With r2SCAN meta-GGA, we obtain for ordered Hg0.25Zn0.75Te (No. 31) a shear modulus of elasticity of 21 GPa and a tensile modulus of 56 GPa.